{"formula": "Li2AgReCl8", "sg": "P2/m, No. 10", "xc": "r2SCAN+rVV10", "calculated least direct gap [eV]": 0.13, "calculated band gap with spin-orbit coupling [eV]": 0.08}
{"formula": "Tl2Ti4O9", "sg": "C2/m", "xc": "HSE06", "calculated least direct gap [eV]": 4.14, "calculated band gap with spin-orbit coupling [eV]": 3.91, "density [g/cm³]": 5.71, "energy above competing phases [meV/atom]": -2}
{"formula": "C16H16Cl2N4", "sg": "P-1, No. 2", "xc": "HSE06", "calculated least direct gap [eV]": 3.68, "calculated band gap with spin-orbit coupling [eV]": 3.68}
{"formula": "NiAu2(NH3)2(CN)4", "sg": "C2/c, No. 15", "xc": "r2SCAN+rVV10", "calculated least direct gap [eV]": 1.65, "calculated band gap with spin-orbit coupling [eV]": 1.51}